1. SnAl in P63/mmc: DFT-PBE volume of the conventional unit cell (4 atoms) 119.0 Å³, volume per atom 29.76 Å³